DFT results

Within mBEEF, Cd7S3Te4 [R3m, rhombohedral] (remark: doubtful: it includes the strain energy of another functional's geometry) is found to have a formation enthalpy of -0.59 eV atom⁻¹. Within G0W0@r2SCAN, tantalum nitride (TaN) [P-62m, hexagonal] is found to have an excited-electron lifetime at 2 eV from one-shot GW of 16.3 fs, an electron IMFP at 2 eV (G0W0) of 6.0 nm, an electron IMFP at 5 eV (G0W0) of 1.2 nm, a τ_h at 2 eV (G₀W₀) of 19.3 fs and a hole IMFP at 2 eV (G0W0) of 6.0 nm. PbCoTc2O8 [C2/m] was studied in HSE06 hybrid DFT, where its highest Co on-site moment magnitude within atom-centered spheres equals 2.55 Bohr magnetons and its highest Tc on-site moment magnitude within atom-centered spheres equals 0.40 Bohr magnetons. VSr3N3 [P63/m, hexagonal] was studied in r2SCAN shifted to the HSE06 gap, where its calculated absorption onset relative to the band gap equals 0.48 eV, its photon energy at which the direct absorption coefficient reaches 10 μm⁻¹ equals 1.65 eV, its direct optical absorption coefficient α at λ = 589 nm equals 6.3 per μm and its ideal PCE at 0.5 μm absorber thickness (direct transitions only) equals 18.9 %.